Formula  Space group  Method  Result
tetragonal Cr4WF12  I4/mmm  r2SCAN+U  Cr–F nearest-neighbor distance 1.94 Å; W–F nearest-neighbor distance 2.09 Å
triclinic NbV2Mo6  P-1  DFT-r2SCAN  principal EFG component V_zz at the Nb site 2.40 ×10²¹ V/m²; η_Q(Nb) 0.45; modulus of the niobium nuclear quadrupole coupling e²Qq/h 18.5 MHz; frequency of the uppermost Nb NQR line 3.04 MHz; principal EFG component V_zz at the V site 0.39 ×10²¹ V/m²; η_Q(V) 0.47